{"formula": "yttrium indium carbide (Y6In2C)", "sg": "Fm-3m", "case": "(1 1 1) surface, thickness t = 16.8 Å", "xc": "r2SCAN", "work function [eV]": 3.64}
{"formula": "Se2SrTe", "sg": "Pm", "case": "V_Sr center, 1a site (0, 0, 0), most favorable growth conditions for the defect", "xc": "r2SCAN+rVV10 with HSE06 band edges", "remark": "further charges may be stable", "defect formation energy of the -2 charge state for EF at the valence band edge [eV]": 1.54, "defect formation energy of the -3 charge state for EF at the valence band edge [eV]": 2.91, "defect formation energy of the -4 charge state for EF at the valence band edge [eV]": 4.31}